{"formula": "LiCuO2", "sg": "#12", "case": "temperature: 300", "xc": "Boltzmann equation in r2SCAN+U", "average lattice thermal conductivity at room temperature from the Boltzmann transport equation with r2SCAN+U [W/(m K)]": 15.52, "smallest eigenvalue of the κ_lat tensor (r2SCAN+U, T = 300 K) [W/(m K)]": 5.68, "lattice thermal conductivity anisotropy κ_max/κ_min at room temperature (r2SCAN+U)": 5.8, "mode-averaged phonon linewidth normalized by frequency at room temperature in r2SCAN with a Hubbard U correction [%]": 3.6, "wave-like tunneling fraction of the lattice thermal conductivity at room temperature from the Boltzmann transport equation with r2SCAN+U [%]": 2.04}